Computed values

## LaMnSi in P4/nmm
DFT-r2SCAN results
450 nm reflectance: 47 %
550 nm reflectance: 49 %
633 nm reflectance: 48 %
650 nm reflectance: 48 %

## BaMnGe in P4/nmm
DFT-r2SCAN results
450 nm reflectance: 42 %
550 nm reflectance: 47 %
633 nm reflectance: 44 %
650 nm reflectance: 43 %

## trigonal BaAgAu2Zn2 in P-3m1
DFT-r2SCAN results
450 nm reflectance: 59 %
550 nm reflectance: 65 %
633 nm reflectance: 69 %
650 nm reflectance: 69 %

## tetragonal NdCo2As2 in I4/mmm
DFT-r2SCAN results
450 nm reflectance: 41 %
550 nm reflectance: 43 %
633 nm reflectance: 47 %
650 nm reflectance: 49 %

## orthorhombic Ta3FeRu2 in Cmmm
DFT-r2SCAN results
450 nm reflectance: 53 %
550 nm reflectance: 51 %
633 nm reflectance: 52 %
650 nm reflectance: 52 %

## CaLa2RuC4 in C2/m
DFT-r2SCAN results
450 nm reflectance: 38 %
550 nm reflectance: 42 %
633 nm reflectance: 46 %
650 nm reflectance: 47 %

## Ba3Pd2P3 in Cmcm
r2SCAN+rVV10 results
450 nm reflectance: 33 %
550 nm reflectance: 33 %
633 nm reflectance: 32 %
650 nm reflectance: 33 %

## monoclinic Er3NiSi3 in C2/m
DFT-r2SCAN results
450 nm reflectance: 42 %
550 nm reflectance: 44 %
633 nm reflectance: 42 %
650 nm reflectance: 43 %

## tetragonal Ag4AuF in P4/mmm
DFT-r2SCAN results
450 nm reflectance: 38 %
550 nm reflectance: 66 %
633 nm reflectance: 82 %
650 nm reflectance: 82 %

## tetragonal Nb4Ru5Zn in P4/mmm
DFT-r2SCAN results
450 nm reflectance: 60 %
550 nm reflectance: 57 %
633 nm reflectance: 56 %
650 nm reflectance: 56 %

## rhombohedral Ba2Pd6GaSb in R-3m
DFT-r2SCAN results
450 nm reflectance: 48 %
550 nm reflectance: 50 %
633 nm reflectance: 48 %
650 nm reflectance: 47 %

## orthorhombic Ti2IrCu in Cmcm
DFT-r2SCAN results
450 nm reflectance: 37 %
550 nm reflectance: 47 %
633 nm reflectance: 56 %
650 nm reflectance: 57 %